Simulation summary

* Ca2Pt4Si3As (space group P-4m2, no. 115): r2SCAN occupation n_4p per As atom 3.7, As 4p-band center vs. EF (occupied states) -4.70 eV
* Ru6Ga5Al (space group Cmmm, no. 65): r2SCAN reflectance dip wavelength 590 nm, reflectance at the dip minimum 23 %
* Ba2MgAu4Ga3 (space group P-4m2, no. 115): r2SCAN occupation n_5p per Ba atom 6.0, Ba 5p-band center vs. EF (occupied states) -13.66 eV, occupation n_5d per Au atom 9.7, Au 5d-band center vs. EF (occupied states) -4.88 eV, occupation n_4s per Ga atom 1.6, Ga 4s-band center vs. EF (occupied states) -6.11 eV
* ordered K2Ge0.5Si0.5Se3 (space group P1, no. 1): r2SCAN+rVV10 Vzz(Ge) -7.80 ×10²¹ V/m², EFG asymmetry parameter η at the Ge site 0.79, unsigned quadrupole coupling constant (QCC) of Ge 36.9 MHz, max. NQR freq. (Ge) 5.83 MHz, Vzz(Si) -2.95 ×10²¹ V/m², EFG asymmetry parameter η at the Si site 0.91
* CuIrF6 (space group P-1): r2SCAN average phonon frequency 295 1/cm, θD (from mean phonon frequency) 567 K, largest gap in the vibrational density of states (VDOS) 75 1/cm, vibrational zero-point energy 54.9 meV per atom, mass-specific isochoric heat capacity at 298 K 0.444 J/g·K
* RbYS2 (space group P63/mmc, no. 194), +2.25% isotropic strain within the (10-10) plane: r2SCAN (remark: without LO-TO splitting) highest optical phonon frequency at Γ 308 1/cm
* RbAs (space group P212121, no. 19): r2SCAN+rVV10 and r2SCAN maximum thickness-shear electromechanical coupling coefficient k² 2.4 %, maximum e31,f 0.23 C/m², maximum piezoelectric energy-harvesting figure of merit (FOM) 0.64 GPa
* Nb3B2 (space group P4/mbm), dilute Si solute: r2SCAN (remark: it replaces B; with a chemical potential of -1.78 eV for the replaced atom) dissolution energy from the elemental solute -1.29 eV
* ScHf5S8 (space group C2/m, no. 12): r2SCAN enthalpy of formation -1.8 eV per atom
* SrB2S4 (space group P21/c, no. 14), silicon-on-boron substitution (SiB), Wyckoff position 4e at (0.47, 0.58, 0.57): r2SCAN with HSE06 band edges charge-state transition level (+/−) referenced to the VBM 2.49 eV, charge-state transition level (+/−) under the CBM 1.33 eV
* Al7Ta16SbO48 (space group Fmmm), no spin: r2SCAN enthalpy of formation -3.0 eV per atom
* MgC2 (magnesium dicarbide) (space group P42/mnm, no. 136): r2SCAN effective mass of electrons in the (001) plane 0.33 m₀, effective mass of electrons along the crystallographic c axis 1.3 m₀